{"compound": "CsTlTe3", "space_group": "Imm2", "method": "r²SCAN+rVV10", "crystal density [g/cc]": 6.21, "cohesive energy (E_coh) [eV per atom]": 2.67}